Computed values

[r²SCAN+rVV10] Mn2PtGa2 (space group Cmmm): unit cell volume (Z = 4) = 289.4 Å³